Q: What does LDA give for germanium(IV) bromide (GeBr4) (P-43m, cubic)?
A: The unit cell volume is 154.8 Å³ and the number of formula units Z is 1.